Within r2SCAN, CaY(BO3)2 (space group R-3, no. 148) is found to have a magnetic moment per formula unit of 1.0 μB.

Within r2SCAN, half-Heusler yttrium platinum antimonide is found to have a total spin moment of 0.00 μB per formula unit.

Within r2SCAN, Hf4CoRu3 (space group Pmmm, no. 47) is found to have a total spin moment of 1.23 μB/formula unit.

RuWO5 (space group I4mm, no. 107) was studied in LDA, where its magnetic moment per formula unit equals 0.00 μB.

MgCdCu2O4 (space group P3m1, no. 156) was studied in PBE (remark: another spin order may be lower), where its total spin moment per formula unit equals 1.45 μB.

Within r2SCAN, MgPt7 (space group Fm-3m, no. 225) is found to have a magnetic moment of 0.00 μB per formula unit.

Within HSE06+D3, InPS4 (space group I-4, no. 82) is found to have a total spin moment per formula unit of 0.00 μB.

Within SCAN+rVV10, rhombohedral lanthanum chromite (remark: not the ground state) is found to have a net moment per formula unit of 3.0 μB.